{"compound": "triclinic H12CuGeN2O6", "space_group": "P-1", "method": "r2SCAN+D3(BJ)", "volume of the unit cell (Z = 1) [Å³]": 152.6}
{"compound": "tetragonal ZnNi(CN)4", "space_group": "I-4m2", "method": "r2SCAN", "conventional cell volume (Z = 2) [Å³]": 349.2}